Computed values

Nb2CN (space group No. 156) was studied in vdW-DF2, where its electronic density of states near the Fermi level (within about 0.2 eV) equals 0.796 states/eV per atom and its Fermi velocity averaged over the Fermi surface equals 3.281 10⁵ m/s.
kotulskite (PdTe) (space group No. 194) was studied in RPBE, where its electronic density of states near the Fermi level (within about 0.2 eV) equals 0.565 states/eV per atom.
Within BLYP, CaGaC (space group P4/nmm) is found to have an electronic density of states near the Fermi level (within about 0.2 eV) of 0.859 states/eV per atom.
Within LDA, rocksalt TiC is found to have an electronic density of states near the Fermi level (within about 0.2 eV) of 0.146 states/eV per atom.
CuAu3 (space group Pm-3m) was studied in LDA (remark: doubtful), where its electronic density of states near the Fermi level (within about 0.2 eV) equals 0.311 states/eV per atom.
γ-TiAl (space group P4/mmm) (at 9 GPa) was studied in SCAN, where its electronic density of states near the Fermi level (within about 0.2 eV) equals 0.749 states/eV per atom and its Fermi velocity averaged over the Fermi surface equals 4.231 10⁵ m/s.
AuCu3-type ScGa3 was studied in PBEsol, where its electronic density of states near the Fermi level (within about 0.2 eV) equals 0.432 states/eV per atom, its Drude ħω_p (rms average over x, y and z) equals 6.997 eV and its direction-averaged ρλ equals 8.808 10⁻¹⁶ Ω m².
Within LDA, W2PtAl5 (space group No. 123) is found to have an electronic density of states near the Fermi level (within about 0.2 eV) of 0.531 states/eV per atom.
Within r²SCAN, NiCuAl2 (space group P-6m2) is found to have an electronic density of states near the Fermi level (within about 0.2 eV) of 0.368 states/eV per atom.
Within r²SCAN, TaWMoP3 (space group No. 156) is found to have an electronic density of states near the Fermi level (within about 0.2 eV) of 0.441 states/eV per atom, a Hill shear modulus of 139.1 GPa, a Young's modulus (Voigt–Reuss–Hill average) of 347.0 GPa, a C11 of 342.7 GPa, a C12 of 131.2 GPa and a C13 of 167.5 GPa.
Os (space group P63/mmc) (at 3 GPa) was studied in PBE, where its electronic density of states near the Fermi level (within about 0.2 eV) equals 0.595 states/eV per atom, its Fermi velocity averaged over the Fermi surface equals 7.751 10⁵ m/s, its Drude ħω_p (rms average over x, y and z) equals 8.418 eV, its ħω_p,ab equals 7.932 eV, its Drude plasma energy ħω_p along the c axis equals 9.313 eV and its direction-averaged ρλ equals 5.560 10⁻¹⁶ Ω m².
Zr2MoN (space group No. 194) was studied in PBE, where its electronic density of states near the Fermi level (within about 0.2 eV) equals 1.052 states/eV per atom.
Within LDA, rocksalt ScBi (space group No. 225) is found to have an electronic density of states near the Fermi level (within about 0.2 eV) of 0.197 states/eV per atom and a Fermi velocity averaged over the Fermi surface of 6.520 10⁵ m/s.
Within PBEsol, rock-salt LaTe (space group Fm-3m) is found to have an electronic density of states near the Fermi level (within about 0.2 eV) of 0.670 states/eV per atom, a Fermi velocity averaged over the Fermi surface of 6.662 10⁵ m/s, a Hill shear modulus of 23.51 GPa, a Young's modulus (Voigt–Reuss–Hill average) of 62.67 GPa, a C11 of 162.2 GPa and a C12 of 12.57 GPa.
Within PBEsol, Zr3CN2 (space group P-3m1) is found to have an electronic density of states near the Fermi level (within about 0.2 eV) of 0.298 states/eV per atom.
NbIr3 (space group No. 221) was studied in LDA, where its electronic density of states near the Fermi level (within about 0.2 eV) equals 0.400 states/eV per atom and its Fermi velocity averaged over the Fermi surface equals 6.093 10⁵ m/s.